Calculated properties

crystal  space group  system  functional  calculated band gap [eV]  experiment
tetragonal FeCd₂Ag  P4/mmm, tetragonal  +2% biaxial strain parallel to (001)  HSE06  0.0  -
monoclinic C₆H₆Br₂O₃  C2/c, monoclinic  -  HSE06  4.1  -
zincblende CdS  -  +6.75% shear, axes [001] and [110]  SCAN0  2.8  unstrained CdS (sphalerite, F-43m): band gap = 2.42 eV (298 K)
trigonal KLiCdS₂  P3m1, trigonal  -  HSE06  2.7  -